Computed values

## Cu(BF$_4$)F(130) [C2/c]
r2SCAN results
E$_{surf}$: 0.2 J m-2

## lanthanum rhodium fluoride (LaRhF$_6$) [R$\bar{3}$]
r2SCAN results
shear modulus G: 11.0 GPa
Young's modulus: 27.3 GPa
Poisson's ratio: 0.24
ρ$_{calc}$: 4.77 g/cm3
bulk modulus under hydrostatic loading: 15.8 GPa
elastic anisotropy index Aᵁ: 11

## C$_2$H$_{12}$N$_6$O$_8$S$_2$Zn [I$\bar{4}$2d]
r2SCAN+rVV10 results
remark: has imaginary modes; without LO-TO splitting
highest Γ-point phonon frequency: 3655 cm⁻¹

## ordered Sn$_{0.5}$Ge$_{0.5}$ [P3m1], at 4.5 GPa
r2SCAN results
volume per atom: 27 Å³/atom

## nickel rhodium boride (NiRh$_3$B$_2$) [C2/m]
r2SCAN results
unscreened Drude ħω_p: 4.48 eV
lowest unscreened intraband plasma energy over electric-field directions: 4.05 eV
first (lowest) plasmon energy: 22.85 eV
plasmonic FOM (−Re ε/Im ε) at 633 nm: 0.39
α$_s$ (opaque sample): 36 %
T$_{lum}$ (film thickness 10 nm): 28 %

## CaTeO4 [P2/c]
PET-OMat-S (machine-learned potential) results
lowest zone-centre optic mode frequency (negative when imaginary): 105.3 cm⁻¹

## Tl$_2$SeBr$_6$ [I4/m]
r2SCAN+rVV10 results
shear modulus G: 6.8 GPa
Young's modulus: 18.6 GPa
Poisson's ratio: 0.36
ρ$_{calc}$: 5.89 g/cm3
bulk modulus under hydrostatic loading: 22.3 GPa
elastic anisotropy index Aᵁ: 1.2

## CaBi2O6 [P-31m]
HSE06 results
ε$_{inf}$: 4.03
index of refraction: 2.01
birefringence: 0.314
reflectance R (hν < E$_g$): 0.112
optical polarizability: 15.9 Å³ per formula unit